Computed values

DFT-LDA gives half-Heusler IrTiAs (F-43m) a mh* (harmonic average over directions) of 0.437 mₑ, a Voigt–Reuss–Hill shear modulus of 67.63 GPa, a VRH Young's modulus of 182.0 GPa, an elastic constant C11 of 262.4 GPa and an elastic constant C12 of 163.9 GPa.
DFT-LDA predicts that C4H3N3 (Pc) (remark: doubtful) has a mh* (harmonic average over directions) of 6.690 mₑ.
r²SCAN predicts that indium sesquioxide (C2/m) has a mh* (harmonic average over directions) of 1.223 mₑ.
GGA-PBEsol gives BiYO2Se (Cmcm) (+2.4% biaxial strain in (100), no Poisson relaxation) a mh* (harmonic average over directions) of 0.575 mₑ, a strain-induced change in total energy of 11.52 meV/atom and an average of the two in-plane principal stresses (tension taken as positive) of 4.136 GPa.